Computed values

With r2SCAN, we obtain for Ga₄NP₂As [Cm, no. 8] ((001) plane strained biaxially by +1.2%) a longest P–X distance (X = first-shell neighbor) of 2.395 Å and a (001) out-of-plane strain of -0.902 %.